Q: What does DFT-PBEsol give for rhombohedral Nb2GaC (niobium gallium carbide) (#166)?
A: The C13 is 124.9 GPa, the C33 is 274.2 GPa, the C44 is 64.92 GPa, the Poisson's ratio (Voigt–Reuss–Hill average) is 0.299, the longitudinal sound velocity vl (polycrystalline) is 6.138 km/s and the polycrystalline shear wave velocity is 3.286 km/s.